Simulation summary

HSE06 + spin-orbit coupling run on Zr3HfS8 (R-3m) finished: Seebeck coefficient α at 900 K without doping = -207 μV/K
r²SCAN + spin-orbit coupling run on BaAgSeF (P4/nmm) finished: Seebeck coefficient α at 900 K without doping = -482 μV/K
HSE06 + spin-orbit coupling run on AuCoSe2 (R-3m) finished: intrinsic a-axis thermopower at 300 K = 81 μV/K, intrinsic a-axis thermopower at 600 K = 1 μV/K, intrinsic a-axis thermopower at 900 K = -26 μV/K, intrinsic S_cc(300 K) = -274 μV/K, intrinsic S_cc(600 K) = -213 μV/K, intrinsic S_cc(900 K) = -194 μV/K
HSE06 + spin-orbit coupling run on Bi8Te9 (R-3m) finished: Seebeck coefficient α at 300 K without doping = 32 μV/K, Seebeck coefficient α at 600 K without doping = -12 μV/K, Seebeck coefficient α at 900 K without doping = -40 μV/K